Calculated properties

Formula; Space group; Case; Method; Result
hexagonal W3MoSe4S4; P-6m2, No. 187; -; r2SCAN+rVV10; "maximum phonon frequency 429 cm^-1; DOS-weighted average phonon frequency ω_av 240 cm^-1; Θ_D from the first moment of the phonon DOS 460 K; maximum phonon gap 0 cm^-1; ZPVE 44.6 meV per atom; specific heat capacity at constant volume c_V (T = 298 K) 0.242 J/(g K)"
ZnFeSi2O6; C2/c; at 600 K; r2SCAN+U; "median mean free path of heat carriers 9.7 nm; median velocity of the phonons responsible for heat conduction 3.1 km/s; median heat-carrier lifetime 3.1 ps"